edgarbaileyite (Hg₆Si₂O₇), substitutional N on the O site, lattice site 4i, frac. coords [0.19, 0, 0.88] by r2SCAN with HSE06 band edges → unpaired electrons (charge 0) 1, unpaired electrons (charge -1) 0.00